First-principles data

| crystal | symmetry | system | theory | remark | result |
|---|---|---|---|---|---|
| Fe3Zn | Pm-3m | - | DFT (r2SCAN) | - | volume per atom 12 Å3/atom |
| Ca2SnO4 | Imma | Ca on Sn's site | r²SCAN with HSE06 band edges | further charges may be stable | unpaired electron number in the q = -1 state 1; unpaired electron number in the q = -2 state 0.00 |
| rhombohedral lanthanum tantalum carbide (LaTaC2) | R-3m | - | DFT (r2SCAN) | - | calculated density 9.776 g/cm3; mean nearest-neighbour distance 2.363 Å; unit-cell parameter a 3.354 Å; lattice constant c 17.99 Å; average La-site bond length (6 nearest neighbors) 2.660 Å |
| FePd2Se2 | Ibam | - | hybrid DFT (HSE06) | - | calculated Eg 0.0 eV |